Calculated properties

## Tl$_{2}$CdCoF$_{6}$ (space group P2/m)
DFT-HSE06 results
computed least direct gap: 3.78 eV
computed band gap with spin-orbit coupling: 3.60 eV

## SrHfV$_{2}$O$_{8}$ (space group C2/m)
DFT-r2SCAN results
computed least direct gap: 3.56 eV
computed band gap with spin-orbit coupling: 3.47 eV

## C$_{26}$H$_{24}$N$_{2}$NiO$_{2}$S$_{4}$ (space group P$\bar{1}$)
DFT-HSE06 results
computed least direct gap: 3.37 eV
computed band gap with spin-orbit coupling: 3.36 eV

## YZnAsS (space group R$\bar{3}$m)
DFT-HSE06 results
computed least direct gap: 0.98 eV
computed band gap with spin-orbit coupling: 0.91 eV

## NaCrSeS (space group R3m)
DFT-HSE06 results
computed least direct gap: 2.39 eV

## GaSeBr$_{7}$ (space group Pc)
r2SCAN+rVV10 results
computed least direct gap: 2.47 eV

## Sr2BiFeO5 (space group Cmc21)
DFT-HSE06 results
computed least direct gap: 3.48 eV
computed band gap with spin-orbit coupling: 3.34 eV

## NbF$_{5}$ (space group C2/m)
DFT-HSE06 results
remark: it relaxed far from the starting structure
computed least direct gap: 7.19 eV

## Rb$_{3}$TbSc$_{2}$Se$_{6}$ (space group C2/m)
DFT-HSE06 results
remark: 4f levels left out
computed least direct gap: 3.04 eV

## half-Heusler TiCoSb (space group F$\bar{4}$3m)
revPBE results
computed least direct gap: 1.69 eV

## NaBaPdH$_{3}$ (space group P6$_{3}$/mmc)
GW (G₀W₀@r2SCAN) results
computed least direct gap: 3.08 eV
quasiparticle weight at valence top: 0.75
quasiparticle weight at conduction bottom: 0.79
computed band gap with spin-orbit coupling: 2.69 eV
computed least direct gap with spin-orbit coupling: 3.07 eV

## EuSc3S6 (space group P21/m)
DFT-HSE06 results
computed least direct gap: 0.08 eV

## RbClO3 (space group R3m)
r2SCAN+D4 results
computed least direct gap: 5.63 eV

## Cu$_{2}$Fe$_{5}$(PO$_{4}$)$_{6}$ (space group P$\bar{1}$)
DFT-HSE06 results
computed least direct gap: 1.61 eV

## hexagonal GdInO$_{3}$
DFT-HSE06 results
computed least direct gap: 3.71 eV
density: 7.39 g/cm³
energy above competing phases: -9 meV/atom

## RbCuHF$_{6}$ (space group P1)
DFT-HSE06 results
computed least direct gap: 3.09 eV

## C$_{11}$H$_{11}$IN$_{4}$O (space group P$\bar{1}$)
DFT-HSE06 results
computed least direct gap: 2.61 eV
computed band gap with spin-orbit coupling: 2.37 eV
computed least direct gap with spin-orbit coupling: 2.37 eV

## Hf$_{2}$NiRuSb$_{2}$ (space group I$\bar{4}$2d)
DFT-r2SCAN results
computed least direct gap: 0.88 eV
computed band gap with spin-orbit coupling: 0.58 eV

## Rb$_{2}$SmYTe$_{4}$ (space group P2/m)
DFT-HSE06 results
remark: 4f levels left out
computed least direct gap: 1.94 eV
computed band gap with spin-orbit coupling: 1.64 eV
computed least direct gap with spin-orbit coupling: 1.64 eV

## HfGe$_{15}$Te$_{8}$Se$_{8}$ (space group P1)
DFT-HSE06 results
computed least direct gap: 1.01 eV

## C$_{9}$H$_{13}$Cl$_{2}$N$_{3}$O (space group P$\bar{1}$)
DFT-HSE06 results
computed least direct gap: 2.95 eV
computed band gap with spin-orbit coupling: 2.80 eV

## Ga$_{2}$VO$_{4}$ (space group Imma)
DFT-HSE06 results
computed least direct gap: 0.75 eV

## LuMoO4 (space group P-1)
DFT-HSE06 results
computed least direct gap: 2.05 eV

## Li$_{9}$Al$_{13}$Cr$_{6}$O$_{30}$ (space group P2/m)
r2SCAN+U results
computed least direct gap: 1.98 eV

## C$_{6}$H$_{9}$N$_{7}$O$_{3}$ (space group P$\bar{1}$)
DFT-HSE06 results
computed least direct gap: 3.34 eV
computed band gap with spin-orbit coupling: 3.26 eV

## BaRuTeO6 (space group P312)
GW (G₀W₀@r2SCAN) results
computed least direct gap: 1.80 eV
quasiparticle weight at valence top: 0.71
quasiparticle weight at conduction bottom: 0.71

## CaLa$_{2}$Te$_{4}$ (space group I$\bar{4}$2d)
DFT-HSE06 results
computed least direct gap: 1.84 eV
computed band gap with spin-orbit coupling: 1.53 eV
computed least direct gap with spin-orbit coupling: 1.53 eV

## LiLuO$_{2}$ (space group I4$_{1}$/amd)
DFT-HSE06 results
computed least direct gap: 5.75 eV
density: 7.40 g/cm³
energy above competing phases: 14 meV/atom

## RaCeBr$_{4}$ (space group C2/c)
r2SCAN+U results
computed least direct gap: 0.07 eV
computed band gap with spin-orbit coupling: 0.07 eV

## Ga(NH$_{3}$)F$_{3}$ (space group Aem2)
GW (G₀W₀@r2SCAN) results
computed least direct gap: 10.01 eV
quasiparticle weight at valence top: 0.82
quasiparticle weight at conduction bottom: 0.88
computed band gap with spin-orbit coupling: 9.92 eV
computed least direct gap with spin-orbit coupling: 10.01 eV

## La$_{2}$H$_{2}$I$_{3}$Cl (space group P3m1)
DFT-HSE06 results
computed least direct gap: 4.19 eV
computed band gap with spin-orbit coupling: 3.97 eV
computed least direct gap with spin-orbit coupling: 3.99 eV

## MgC$_{2}$O$_{4}$ (space group P2$_{1}$/c)
DFT-HSE06 results
computed least direct gap: 5.30 eV